Computed values

HSE06@PBE predicts that zinc-blende CdTe (F-43m) (+2% biaxial strain in the (001) plane, other dimensions held) has a calculated electronic band gap of 1.3 eV. Measurements on unstrained CdTe (F-43m) find a band gap of 1.45 eV (298 K).